DFT results

Within HSE06's gap, shifted by Allen-Heine-Cardona theory (PBEsol) and a learned potential's expansion (of a structure that only it relaxed), PbFCl-type calcium hydride chloride is found to have a theoretical band gap at 300 K of 4.23 eV.